Simulation summary

DFT (LDA) run on NbAgCo4 in F-43m, on the lattice of NbAgCu4 finished: density of states within about 0.2 eV of the Fermi energy = 1.531 states/eV per atom, spin polarisation in the vicinity of the Fermi level = -57.31 %, largest single-site spin moment (m_max) = 0.809 Bohr magnetons
TM run on (110)-oriented NbRh₂Al surface in P4/mmm, tetragonal, slab thickness = 6.1 Å finished: density of states within about 0.2 eV of the Fermi energy = 0.658 states/eV per atom